{"compound": "NbTiBa₂O₆", "space_group": "Fm3̄m", "method": "DFT-PBE", "net magnetic moment [μB per formula unit]": 0.00}
{"compound": "Sn₈PaCr₈As₇O₄₈", "space_group": "C2", "method": "r2SCAN+U", "remark": "the magnetic order is undecided", "net magnetic moment [μB per formula unit]": 0.00}
{"compound": "Eu₂NaO₃", "space_group": "Immm", "method": "DFT-r2SCAN", "net magnetic moment [μB per formula unit]": 13.00}
{"compound": "LiKO", "space_group": "Cmce", "method": "DFT-HSE06", "net magnetic moment [μB per formula unit]": 0.00}